DFT results

crystal & space group & theory & average DOS within approximately ±0.4 eV of the Fermi level [states/eV per atom] \\
\hline
PtNiCuAl$_2$ & Cm, No. 8 & DFT (r2SCAN) & 0.436 \\